Calculated properties

With LDA, we obtain for HfTiCN in P4mm (remark: doubtful: it includes the strain energy of another functional's geometry) a formation energy per atom of -1.5 eV atom⁻¹. With r2SCAN, we obtain for WMoTiO9 in P4mm a formation energy per atom of -2.0 eV atom⁻¹.